{"compound": "Gd2Cu2Sn", "space_group": "#65", "method": "r²SCAN", "unit cell volume (Z = 2) [Å³]": 215.9}
{"compound": "FeO", "space_group": "#71", "method": "r2SCAN+U", "unit cell volume [Å³]": 40.84, "number of formula units Z": 2}
{"compound": "ZnTe", "space_group": "F-43m", "method": "GGA-PBEsol", "unit cell volume (8 atoms) [Å³]": 223.4, "volume per atom [Å³]": 27.93}
{"compound": "Ba2CdPb", "space_group": "#225", "method": "r2SCAN+rVV10", "unit cell volume [Å³]": 603.0, "number of formula units Z": 4, "volume per atom [Å³]": 37.69}
{"compound": "In2AlSbAs2", "space_group": "Cm", "method": "GGA-PBEsol", "unit cell volume [Å³]": 338.4, "number of atoms in the cell": 12}
{"compound": "Ca5Mg", "space_group": "#123", "method": "LDA", "unit cell volume (Z = 1) [Å³]": 221.4}
{"compound": "Y3NTe3", "space_group": "#14", "method": "r2SCANh", "unit cell volume (Z = 4) [Å³]": 797.2}
{"compound": "Ga3AlN3As", "space_group": "#6", "method": "HSE06", "unit cell volume (Z = 1) [Å³]": 108.3}
{"compound": "CaLiP", "space_group": "P63/mmc", "method": "rMS-RPBEl", "unit cell volume [Å³]": 120.0, "number of formula units Z": 2}
{"compound": "Li3PTe4", "space_group": "I-42m", "method": "GGA-PBE", "unit cell volume [Å³]": 480.1, "number of formula units Z": 2}
{"compound": "Cs2OsO4", "space_group": "#121", "method": "GGA-PBEsol", "unit cell volume [Å³]": 390.2, "number of formula units Z": 2, "volume per atom [Å³]": 27.87}
{"compound": "Li2Ti2VN5", "space_group": "#2", "method": "r²SCAN", "unit cell volume [Å³]": 182.4, "number of atoms in the cell": 20, "volume per atom [Å³]": 9.120}
{"compound": "Li16Cu3Ag4AuSb8", "space_group": "#115", "method": "r2SCAN+rVV10", "unit cell volume (Z = 1) [Å³]": 539.2}
{"compound": "zinc-blende CdTe", "space_group": "F-43m", "method": "PET-OMAD-S+D3(BJ) (machine-learned potential)", "unit cell volume (8 atoms) [Å³]": 263.7}
{"compound": "Cd2ZnGaSi2As5S", "space_group": "#1", "method": "HSEsol", "unit cell volume [Å³]": 271.1, "number of atoms in the cell": 12}
{"compound": "CrCu4In", "space_group": "#216", "method": "PET-OMat-S (machine-learned potential)", "unit cell volume [Å³]": 337.2, "number of atoms in the cell": 24, "volume per atom [Å³]": 14.05}
{"compound": "Sr5Ru3", "space_group": "#140", "method": "r²SCAN", "unit cell volume [Å³]": 985.6, "number of formula units Z": 4, "volume per atom [Å³]": 30.80}
{"compound": "Sn3N4", "space_group": "#159", "method": "SevenNet-l3i5 (machine-learned potential)", "unit cell volume (28 atoms) [Å³]": 490.7, "volume per atom [Å³]": 17.53}
{"compound": "CaHf2TaO6", "space_group": "#71", "method": "r2SCANh", "unit cell volume [Å³]": 507.6, "number of formula units Z": 4, "volume per atom [Å³]": 12.69}
{"compound": "CuAgIn2S4", "space_group": "#82", "method": "HSE06", "unit cell volume [Å³]": 369.6, "number of formula units Z": 2}
{"compound": "Ba2ThO4", "space_group": "#12", "method": "r²SCAN", "unit cell volume [Å³]": 563.6, "number of formula units Z": 4, "volume per atom [Å³]": 20.13}
{"compound": "Ba2HfO4", "space_group": "#139", "method": "GGA-PBE", "unit cell volume (14 atoms) [Å³]": 237.1, "volume per atom [Å³]": 16.93}
{"compound": "Se2I", "space_group": "#12", "method": "LDA", "unit cell volume (Z = 4) [Å³]": 349.0}
{"compound": "CsCrO3Cl", "space_group": "Pnma", "method": "r2SCAN+rVV10", "unit cell volume [Å³]": 494.2, "number of atoms in the cell": 24}
{"compound": "Na3Ag2Cl5", "space_group": "Immm", "method": "r²SCAN", "unit cell volume [Å³]": 434.0, "number of atoms in the cell": 20}
{"compound": "CsKMnF2Cl4", "space_group": "#119", "method": "MACE-MPA-0 (machine-learned potential)", "unit cell volume (18 atoms) [Å³]": 500.9, "volume per atom [Å³]": 27.83}
{"compound": "In4Al2PAs5", "space_group": "Cm", "method": "SevenNet-l3i5 (machine-learned potential)", "unit cell volume (Z = 2) [Å³]": 648.8}
{"compound": "AgTaWMo", "space_group": "#6", "method": "r2SCAN+rVV10", "unit cell volume (4 atoms) [Å³]": 66.25}
{"compound": "YNiCuZn", "space_group": "#160", "method": "PET-OMat-S (machine-learned potential)", "unit cell volume (hexagonal axes, Z = 3) [Å³]": 205.0, "volume per atom [Å³]": 17.08}
{"compound": "Ca3Al3NbSi2O14", "space_group": "#150", "method": "r²SCAN", "unit cell volume [Å³]": 273.0, "number of atoms in the cell": 23, "volume per atom [Å³]": 11.87}
{"compound": "NaMoCl6", "space_group": "#148", "method": "r²SCAN", "unit cell volume (hexagonal axes) [Å³]": 611.3, "number of formula units Z": 3, "volume per atom [Å³]": 25.47}
{"compound": "TaBTe", "space_group": "#166", "method": "r2SCAN+rVV10", "unit cell volume (hexagonal axes) [Å³]": 303.8, "number of atoms in the cell": 18}